Calculated properties

Crystal & Space group & Theory & Energy above hull [meV/atom] & Cohesive energy [eV/atom] & States at Fermi level [per eV per atom] & Unenhanced Sommerfeld coefficient [mJ/(mol K²)] & Density [g/cm³] & Formation energy with spin-orbit coupling [eV/atom] \\
\hline
MgTaRh2 & Fm-3m & DFT-r2SCAN & 24 & 5.74 & 0.72 & 6.80 & 11.2 & -0.609 \\